Formula	Symmetry	Theory	Result
Ni$_3$CuO$_6$	Cmmm, No. 65	r2SCAN	unit cell volume (Z = 2) 181.8 Å³; volume per atom 9.090 Å³
TlRhLa	P$\bar{6}$2m, No. 189	r2SCAN	unit cell volume (Z = 3) 213.4 Å³; volume per atom 23.71 Å³
CaNa$_4$CS	P$\bar{6}$m2, No. 187	PBEsol	unit cell volume (Z = 1) 150.2 Å³; volume per atom 21.46 Å³
Ca$_2$OSe	I$\bar{4}$2d, No. 122	HSE06	unit cell volume (16 atoms) 352.7 Å³; volume per atom 22.04 Å³
Te$_7$S	P3$_2$21, No. 154	r²SCAN+rVV10	unit cell volume (Z = 3) 804.5 Å³; volume per atom 33.52 Å³
TiRu2Ni	P4/mmm	BEEF-vdW	unit cell volume (Z = 1) 54.12 Å³; volume per atom 13.53 Å³
TiSrO$_3$	P4/mbm, No. 127	PBEsol	unit cell volume (Z = 2) 118.5 Å³; volume per atom 11.85 Å³
RuSr$_2$S$_4$	I4/mmm, No. 139	PBEsol	unit cell volume (Z = 2) 308.9 Å³